Computed values

ordered Mg0.2Cd0.8Se (I-4)
functional: PBEsol
unit cell volume: 554.0 Å³
number of atoms in the cell: 20

Mg3Na2F8 (C2/m)
functional: r²SCAN
unit cell volume: 322.4 Å³
number of formula units Z: 2

Sn2AgLi2 (I41/amd)
functional: PBEsol
unit cell volume (Z = 4): 410.1 Å³
volume per atom: 20.51 Å³

Zn4SeSPo2 (I-4)
functional: GAM
unit cell volume: 458.4 Å³
number of formula units Z: 2
volume per atom: 28.65 Å³

YMn4Al8 (I4/mmm)
functional: r²SCAN
unit cell volume (26 atoms): 402.2 Å³

Ba5Sn (P4/mmm)
functional: PBEsol
unit cell volume (Z = 1): 306.3 Å³
volume per atom: 51.05 Å³

Zr2HgN2 (P4mm)
functional: PBEsol
unit cell volume (5 atoms): 92.54 Å³

galena (PbS) (Fm-3m)
functional: PBEsol
unit cell volume: 205.1 Å³
number of atoms in the cell: 8

PdNi2Co3FeMn (P-1)
functional: PBEsol
unit cell volume: 90.36 Å³
number of atoms in the cell: 8

Ir3Mo (P63/mmc)
functional: AM05
unit cell volume (8 atoms): 113.1 Å³

NiPtTe4 (P2/m)
functional: vdW-DF-C09
unit cell volume (6 atoms): 143.1 Å³

TaNbAs2 (Pc)
functional: HSE06
unit cell volume: 137.7 Å³
number of formula units Z: 2
volume per atom: 17.21 Å³

Zn5Sr (P6/mmm)
functional: WC
unit cell volume: 104.2 Å³
number of atoms in the cell: 6

copper dialuminide (CuAl2) (Cmmm)
functional: PBEsol
unit cell volume: 171.3 Å³
number of atoms in the cell: 12
volume per atom: 14.27 Å³

Al3Ag2 (P1)
functional: r²SCAN
unit cell volume (10 atoms): 164.1 Å³

Cu2CoCa (R3m)
functional: PBEsol
unit cell volume (hexagonal axes): 205.8 Å³
number of atoms in the cell: 12